Calculated properties

Crystal	Space group	Method	Compression modulus [GPa]
alpha-rhodium sesquioxide	-	r2SCAN	251
Ga2PSb	P3m1	PET-OMAD-S (machine-learned potential)	61